Task: estimate the DFT-PBEsol result for HfPtSi (space group F-43m, cubic).
Answer: long-wavelength index of refraction (isotropic average) 3.913 and birefringence Δn (ne − no) 0.000